formula & symmetry & functional & reflectivity at 450 nm [%] & reflectivity at 550 nm [%] & reflectivity at 633 nm [%] & reflectivity at 650 nm [%] \\
\hline
ScAuZn$_{2}$ & F$\bar{4}$3m & DFT (r2SCAN) & 45 & 47 & 62 & 66 \\
LaScPt$_{2}$Ga$_{2}$ & P$\bar{3}$m1 & DFT (r2SCAN) & 43 & 38 & 52 & 53 \\
Mg$_{14}$AlSb & P$\bar{6}$m2 & DFT (r2SCAN) & 85 & 85 & 85 & 84 \\
Sr$_{3}$Pd$_{7}$Au$_{2}$ & R$\bar{3}$m & DFT (r2SCAN) & 49 & 56 & 58 & 58 \\
Sr$_{3}$Au$_{6}$Sn$_{2}$Si & P$\bar{3}$m1 & DFT (r2SCAN) & 56 & 46 & 52 & 53 \\
TaRhPd & Cmcm & DFT (r2SCAN) & 55 & 53 & 54 & 54 \\
Sr$_{2}$Zn$_{3}$Ga$_{2}$ & C2/m & DFT (r2SCAN) & 48 & 49 & 59 & 59 \\
Sr$_{2}$Pd$_{3}$CuSi$_{2}$ & P3m1 & DFT (r2SCAN) & 42 & 49 & 70 & 72 \\
Sc2TiInN & P4/mmm & DFT (r2SCAN) & 51 & 52 & 47 & 47 \\
La$_{4}$ZrAs$_{5}$ & I4 & r2SCAN+rVV10 & 37 & 38 & 38 & 38 \\
ZrNbMoIr & F$\bar{4}$3m & DFT (r2SCAN) & 65 & 63 & 57 & 57 \\
Zr$_{2}$SiAsS$_{2}$ & P$\bar{4}$m2 & DFT (r2SCAN) & 42 & 43 & 40 & 39 \\